Calculations on tetragonal La2TiScO6 [P4/mmm] with DFT-PBE yield a cell volume V of 129.7 Å³, a number of atoms in the cell of 10 and a volume per atom of 12.97 Å³.

With HSEsol, we obtain for monoclinic Cu2PdCl4 [C2] a cell volume V of 316.8 Å³ and a number of atoms in the cell of 14.

With r²SCAN+rVV10, we obtain for RbPH2Cl8 [P-1] a cell volume V of 272.8 Å³ and a number of formula units Z of 1.

Calculations on K2Ti5O8N2 [C2/m] with r²SCAN+rVV10 yield a cell volume V (34 atoms) of 413.4 Å³.

With DFT-PBE, we obtain for monoclinic CdHg5S6 [Pm] a cell volume V of 320.9 Å³, a number of atoms in the cell of 12 and a volume per atom of 26.74 Å³.

With r²SCAN+U, we obtain for orthorhombic Ca2MoO4 [Pbca] a cell volume V of 369.6 Å³ and a number of atoms in the cell of 28.

Calculations on NbTiPd2Cu2Al2 [P-4m2] with MS-PBEl yield a cell volume V of 116.4 Å³ and a number of formula units Z of 1.

With DFT-r2SCAN, we obtain for TiNbAs [Pnma] a cell volume V of 194.4 Å³ and a number of atoms in the cell of 12.

Calculations on orthorhombic ZrTa3Si4 [Pmm2] with DFT (LDA) (remark: doubtful: it relaxed to a cell whose proportions differ from the given one's by over 8%) yield a cell volume V of 125.5 Å³ and a number of formula units Z of 1.

Calculations on W2TiSiC4 [P3m1] with SCAN yield a cell volume V (Z = 1) of 97.06 Å³.

With DFT-r2SCAN, we obtain for orthorhombic Ti2N2O [Cmc2_1] a cell volume V of 328.4 Å³ and a number of formula units Z of 4.

With MS1, we obtain for monoclinic Zn2Ga2N2SO [Pm] a cell volume V (Z = 1) of 108.0 Å³.

With DFT-PBE, we obtain for orthorhombic Ru2Rh [Cmcm] a cell volume V (12 atoms) of 166.0 Å³.

Calculations on trigonal BaCoO2 [P3_121] with DFT-PBE yield a cell volume V (12 atoms) of 199.9 Å³ and a volume per atom of 16.66 Å³.

Calculations on orthorhombic CaNi2Si [Pmmn] with DFT-r2SCAN yield a cell volume V (Z = 2) of 134.4 Å³.

Calculations on monoclinic CuW2O7 [C2/c] with r²SCAN+rVV10 yield a cell volume V of 455.2 Å³ and a number of atoms in the cell of 40.

With r²SCAN+rVV10, we obtain for triclinic Cs2PbO2 [P-1] a cell volume V of 555.0 Å³ and a number of atoms in the cell of 20.

Calculations on rhombohedral SnGe3 [R-3] with DFT-PBEsol yield a cell volume V (hexagonal axes) of 560.1 Å³ and a number of formula units Z of 6.

Calculations on orthorhombic HfTiGe2Si2 [F222] with MACE-MPA-0 (machine-learned potential) yield a cell volume V of 385.1 Å³, a number of formula units Z of 4 and a volume per atom of 16.05 Å³.

Calculations on tetragonal ordered Mg0.5Cd0.5Se [P-4m2] with DFT-r2SCAN yield a cell volume V (12 atoms) of 330.6 Å³.

Calculations on Li2Cd3Te4 [P-43m] with r²SCAN+rVV10 yield a cell volume V (9 atoms) of 276.1 Å³.

Calculations on tetragonal PbSi5N8 [I-4] with PET-MAD-S 1.6 (machine-learned potential) yield a cell volume V (Z = 2) of 298.9 Å³ and a volume per atom of 10.67 Å³.

With MACE-MPA-0 (machine-learned potential), we obtain for PdPtGe2 [P4mm] a cell volume V (Z = 1) of 64.20 Å³.

With r²SCAN+U+rVV10, we obtain for monoclinic Cu5CdBr12 [C2/m] a cell volume V (Z = 2) of 918.7 Å³ and a volume per atom of 25.52 Å³.